Computed values

With DFT-r2SCAN, we obtain for Sr2InSbO6 (P2_1/c, No. 14) a vibrational entropy S_vib at T = 50 K of 15 J/(mol K), a vibrational entropy S_vib at T = 100 K of 61 J/(mol K), a vibrational entropy S_vib at T = 200 K of 152 J/(mol K), a vibrational entropy S_vib at T = 298 K of 226 J/(mol K), a vibrational entropy S_vib at T = 600 K of 381 J/(mol K) and a vibrational entropy S_vib at T = 1000 K of 503 J/(mol K). Calculations on HgGeS (P3m1) with r²SCAN+rVV10 yield a vibrational entropy S_vib at T = 50 K of 45.3 J/(mol K), a vibrational entropy S_vib at T = 100 K of 77.1 J/(mol K), a vibrational entropy S_vib at T = 200 K of 118.8 J/(mol K), a vibrational entropy S_vib at T = 298 K of 146.1 J/(mol K), a vibrational entropy S_vib at T = 600 K of 196.8 J/(mol K) and a vibrational entropy S_vib at T = 1000 K of 234.9 J/(mol K). With DFT-r2SCAN, we obtain for SrCa3Cu2O6 (Cm, No. 8) a vibrational entropy S_vib at T = 50 K of 11 J/(mol K), a vibrational entropy S_vib at T = 100 K of 56 J/(mol K), a vibrational entropy S_vib at T = 200 K of 168 J/(mol K), a vibrational entropy S_vib at T = 298 K of 260 J/(mol K), a vibrational entropy S_vib at T = 600 K of 450 J/(mol K) and a vibrational entropy S_vib at T = 1000 K of 598 J/(mol K). Calculations on zero-dimensional perovskite Cs4SnBr6 with r²SCAN+rVV10 yield a vibrational entropy S_vib at T = 50 K of 162 J/(mol K), a vibrational entropy S_vib at T = 100 K of 320 J/(mol K), a vibrational entropy S_vib at T = 200 K of 500 J/(mol K), a vibrational entropy S_vib at T = 298 K of 608 J/(mol K), a vibrational entropy S_vib at T = 600 K of 800 J/(mol K) and a vibrational entropy S_vib at T = 1000 K of 939 J/(mol K). With DFT-r2SCAN, we obtain for Ta4FeP (P4/mcc) a vibrational entropy S_vib at T = 50 K of 18.6 J/(mol K), a vibrational entropy S_vib at T = 100 K of 66.0 J/(mol K), a vibrational entropy S_vib at T = 200 K of 144.6 J/(mol K), a vibrational entropy S_vib at T = 298 K of 198.6 J/(mol K), a vibrational entropy S_vib at T = 600 K of 299.4 J/(mol K) and a vibrational entropy S_vib at T = 1000 K of 375.0 J/(mol K). With r²SCAN+rVV10, we obtain for olivine-type Ca2SnS4 a vibrational entropy S_vib at T = 50 K of 23.1 J/(mol K), a vibrational entropy S_vib at T = 100 K of 69.3 J/(mol K), a vibrational entropy S_vib at T = 200 K of 154.0 J/(mol K), a vibrational entropy S_vib at T = 298 K of 214.9 J/(mol K), a vibrational entropy S_vib at T = 600 K of 330.4 J/(mol K) and a vibrational entropy S_vib at T = 1000 K of 418.6 J/(mol K). With DFT-r2SCAN, we obtain for TbPt2Si2 (I4/mmm) a vibrational entropy S_vib at T = 50 K of 30.5 J/(mol K), a vibrational entropy S_vib at T = 100 K of 74.0 J/(mol K), a vibrational entropy S_vib at T = 200 K of 138.0 J/(mol K), a vibrational entropy S_vib at T = 298 K of 182.0 J/(mol K), a vibrational entropy S_vib at T = 600 K of 265.0 J/(mol K) and a vibrational entropy S_vib at T = 1000 K of 328.0 J/(mol K). With r²SCAN+U, we obtain for Li2NiO3 (C2/m, No. 12) a vibrational entropy S_vib at T = 50 K of 1.2 J/(mol K), a vibrational entropy S_vib at T = 100 K of 9.0 J/(mol K), a vibrational entropy S_vib at T = 200 K of 40.8 J/(mol K), a vibrational entropy S_vib at T = 298 K of 76.8 J/(mol K), a vibrational entropy S_vib at T = 600 K of 162.6 J/(mol K) and a vibrational entropy S_vib at T = 1000 K of 234.6 J/(mol K). With DFT-r2SCAN, we obtain for Ba6ZnRu2O12 (C2/m) a vibrational entropy S_vib at T = 50 K of 48 J/(mol K), a vibrational entropy S_vib at T = 100 K of 164 J/(mol K), a vibrational entropy S_vib at T = 200 K of 378 J/(mol K), a vibrational entropy S_vib at T = 298 K of 542 J/(mol K), a vibrational entropy S_vib at T = 600 K of 876 J/(mol K) and a vibrational entropy S_vib at T = 1000 K of 1136 J/(mol K). With DFT-r2SCAN, we obtain for Ho2CuB4O10 (P2_1/c, No. 14) a vibrational entropy S_vib at T = 50 K of 10 J/(mol K), a vibrational entropy S_vib at T = 100 K of 46 J/(mol K), a vibrational entropy S_vib at T = 200 K of 133 J/(mol K), a vibrational entropy S_vib at T = 298 K of 218 J/(mol K), a vibrational entropy S_vib at T = 600 K of 434 J/(mol K) and a vibrational entropy S_vib at T = 1000 K of 627 J/(mol K). Calculations on LiHoO2 (P21/c) with DFT-r2SCAN yield a vibrational entropy S_vib at T = 50 K of 5.2 J/(mol K), a vibrational entropy S_vib at T = 100 K of 19.6 J/(mol K), a vibrational entropy S_vib at T = 200 K of 52.0 J/(mol K), a vibrational entropy S_vib at T = 298 K of 80.0 J/(mol K), a vibrational entropy S_vib at T = 600 K of 141.2 J/(mol K) and a vibrational entropy S_vib at T = 1000 K of 190.0 J/(mol K). Calculations on NiCr2S4 (C2/m) with DFT-r2SCAN yield a vibrational entropy S_vib at T = 50 K of 8.4 J/(mol K), a vibrational entropy S_vib at T = 100 K of 39.9 J/(mol K), a vibrational entropy S_vib at T = 200 K of 113.4 J/(mol K), a vibrational entropy S_vib at T = 298 K of 171.5 J/(mol K), a vibrational entropy S_vib at T = 600 K of 285.6 J/(mol K) and a vibrational entropy S_vib at T = 1000 K of 373.1 J/(mol K). With DFT-r2SCAN, we obtain for 2H-LiNbS2 (P6_3/mmc, No. 194) a vibrational entropy S_vib at T = 50 K of 2.8 J/(mol K), a vibrational entropy S_vib at T = 100 K of 16.4 J/(mol K), a vibrational entropy S_vib at T = 200 K of 53.6 J/(mol K), a vibrational entropy S_vib at T = 298 K of 85.2 J/(mol K), a vibrational entropy S_vib at T = 600 K of 149.6 J/(mol K) and a vibrational entropy S_vib at T = 1000 K of 199.2 J/(mol K). With r²SCAN+rVV10, we obtain for C8H8Cl2CoN2S2 (C2/c, No. 15) a vibrational entropy S_vib at T = 50 K of 41 J/(mol K), a vibrational entropy S_vib at T = 100 K of 108 J/(mol K), a vibrational entropy S_vib at T = 200 K of 218 J/(mol K), a vibrational entropy S_vib at T = 298 K of 313 J/(mol K), a vibrational entropy S_vib at T = 600 K of 540 J/(mol K) and a vibrational entropy S_vib at T = 1000 K of 761 J/(mol K). Calculations on YSc2In3Se6 (C2/m, No. 12) with r²SCAN+rVV10 yield a vibrational entropy S_vib at T = 50 K of 97 J/(mol K), a vibrational entropy S_vib at T = 100 K of 227 J/(mol K), a vibrational entropy S_vib at T = 200 K of 406 J/(mol K), a vibrational entropy S_vib at T = 298 K of 518 J/(mol K), a vibrational entropy S_vib at T = 600 K of 725 J/(mol K) and a vibrational entropy S_vib at T = 1000 K of 876 J/(mol K). Calculations on BaSbO(BO3) (Pnma, No. 62) with DFT-r2SCAN yield a vibrational entropy S_vib at T = 50 K of 19.6 J/(mol K), a vibrational entropy S_vib at T = 100 K of 54.6 J/(mol K), a vibrational entropy S_vib at T = 200 K of 115.5 J/(mol K), a vibrational entropy S_vib at T = 298 K of 161.0 J/(mol K), a vibrational entropy S_vib at T = 600 K of 259.7 J/(mol K) and a vibrational entropy S_vib at T = 1000 K of 342.3 J/(mol K). With r²SCAN+rVV10, we obtain for Cs2LiTlCl6 (Fm-3m, No. 225) a vibrational entropy S_vib at T = 50 K of 78 J/(mol K), a vibrational entropy S_vib at T = 100 K of 186 J/(mol K), a vibrational entropy S_vib at T = 200 K of 334 J/(mol K), a vibrational entropy S_vib at T = 298 K of 428 J/(mol K), a vibrational entropy S_vib at T = 600 K of 599 J/(mol K) and a vibrational entropy S_vib at T = 1000 K of 726 J/(mol K). Calculations on CaCuP (P6_3/mmc, No. 194) with DFT-r2SCAN yield a vibrational entropy S_vib at T = 50 K of 5.4 J/(mol K), a vibrational entropy S_vib at T = 100 K of 24.9 J/(mol K), a vibrational entropy S_vib at T = 200 K of 62.1 J/(mol K), a vibrational entropy S_vib at T = 298 K of 88.5 J/(mol K), a vibrational entropy S_vib at T = 600 K of 138.6 J/(mol K) and a vibrational entropy S_vib at T = 1000 K of 176.4 J/(mol K). Calculations on K2Bi8Se13 (C2/m) with r²SCAN+rVV10 yield a vibrational entropy S_vib at T = 50 K of 198 J/(mol K), a vibrational entropy S_vib at T = 100 K of 469 J/(mol K), a vibrational entropy S_vib at T = 200 K of 826 J/(mol K), a vibrational entropy S_vib at T = 298 K of 1046 J/(mol K), a vibrational entropy S_vib at T = 600 K of 1442 J/(mol K) and a vibrational entropy S_vib at T = 1000 K of 1734 J/(mol K). Calculations on Ca2AlF8 (C2/m) with DFT-r2SCAN yield a vibrational entropy S_vib at T = 50 K of 15 J/(mol K), a vibrational entropy S_vib at T = 100 K of 62 J/(mol K), a vibrational entropy S_vib at T = 200 K of 166 J/(mol K), a vibrational entropy S_vib at T = 298 K of 251 J/(mol K), a vibrational entropy S_vib at T = 600 K of 424 J/(mol K) and a vibrational entropy S_vib at T = 1000 K of 560 J/(mol K). Calculations on BaSr2CaSb2O (I4mm) with r²SCAN+rVV10 yield a vibrational entropy S_vib at T = 50 K of 42.0 J/(mol K), a vibrational entropy S_vib at T = 100 K of 112.7 J/(mol K), a vibrational entropy S_vib at T = 200 K of 212.8 J/(mol K), a vibrational entropy S_vib at T = 298 K of 277.9 J/(mol K), a vibrational entropy S_vib at T = 600 K of 396.2 J/(mol K) and a vibrational entropy S_vib at T = 1000 K of 485.1 J/(mol K). Calculations on Ba5Rh2O9 (P321, No. 150) with DFT-r2SCAN yield a vibrational entropy S_vib at T = 50 K of 50 J/(mol K), a vibrational entropy S_vib at T = 100 K of 142 J/(mol K), a vibrational entropy S_vib at T = 200 K of 309 J/(mol K), a vibrational entropy S_vib at T = 298 K of 435 J/(mol K), a vibrational entropy S_vib at T = 600 K of 693 J/(mol K) and a vibrational entropy S_vib at T = 1000 K of 891 J/(mol K). When SrHfO3 (Pnma) is measured, the standard entropy is 113 J/(mol K) (298 K). With DFT-r2SCAN, we obtain for SrHfO3 (R-3, No. 148) a vibrational entropy S_vib at T = 50 K of 10.0 J/(mol K), a vibrational entropy S_vib at T = 100 K of 32.5 J/(mol K), a vibrational entropy S_vib at T = 200 K of 77.0 J/(mol K), a vibrational entropy S_vib at T = 298 K of 114.0 J/(mol K), a vibrational entropy S_vib at T = 600 K of 191.0 J/(mol K) and a vibrational entropy S_vib at T = 1000 K of 252.5 J/(mol K). Calculations on Mg2Al3TiS8 (R-3m, No. 166) with DFT-r2SCAN yield a vibrational entropy S_vib at T = 50 K of 15 J/(mol K), a vibrational entropy S_vib at T = 100 K of 74 J/(mol K), a vibrational entropy S_vib at T = 200 K of 216 J/(mol K), a vibrational entropy S_vib at T = 298 K of 329 J/(mol K), a vibrational entropy S_vib at T = 600 K of 554 J/(mol K) and a vibrational entropy S_vib at T = 1000 K of 729 J/(mol K).